We ran r2SCAN on rhombohedral RbCrO2 in R-3m, #166 and found that its mass per unit volume is 5.43 g/cm^3, its decomposition energy ΔE_d (compound minus competing phases) is 44 meV per atom and its energy of cohesion is 4.50 eV atom⁻¹.
We ran HSE06 on a (11-20)-oriented surface of rhombohedral Sr3YFeO6 in R-3c, #167 (2 Sr termination above 2 O, from the bulk band edges) and found that its surface ionisation energy is 4.13 eV.
When orthorhombic SbSe2 in Cmcm, #63 is calculated with r²SCAN+rVV10, the L* is 80, the CIELAB a* is 0.00, the CIELAB b* is -3 and the C* is 3.
We ran r2SCAN on rhombohedral TiBi2RuO6 in R3, #146 and found that its calculated minimum vertical band gap is 1.082 eV.
We ran GFN1-xTB (tight binding) on orthorhombic Al3P2As in Pmn21, #31 and found that its volume per atom is 21.5 Å³ per atom.
When tetragonal Fr3Mg2H7 in I4/mmm, #139 is calculated with r2SCAN, the E above hull is 52 meV per atom, the mass per unit volume is 5.36 g/cm^3 and the spin-orbit-corrected formation energy per atom is -0.251 eV atom⁻¹.
When orthorhombic Y2Co2IrB6 in Cmmm, #65 is calculated with r2SCAN, the 2p-projected electron count per B site in the occupied bands is 2.6 and the DOS-weighted average of E − E_F over occupied B 2p states is -4.05 eV.
We ran r2SCAN on cubic Ba2CuTaO6 in Fm-3m, #225 (absolute temperature 300 K) and found that its size of cubic forces relative to harmonic forces in per cent for classical thermal motion is 17, its Γ_4ph as a percentage of Γ_total for heat-carrying phonons is 5 and its wave-like tunneling share of κ_L in percent is 4.